First-principles data

[r2SCAN] PdAuIn (space group Imma), on the lattice of NiAuIn (remark: doubtful): density of states within about 0.2 eV of the Fermi level = 0.315 states/eV per atom